First-principles data

formula & space group & functional & largest component of the clamped Pockels tensor [pm/V] & largest clamped electro-optic figure of merit n³r/ε with ε along the field [pm/V] & clamped Pockels figure of merit n³r maximised over direction [pm/V] \\
\hline
O$_{24}$Tm$_5$Y$_{11}$ & No. 1 & at 0 K, r2SCAN & 0.12 & 0.07 & 0.8 \\